First-principles data

With r2SCAN+rVV10, we obtain for tetragonal Zn2TeSe [P-4m2] an energy of mixing from ZnSe and ZnTe in the F-43m structure of 24.26 meV/atom.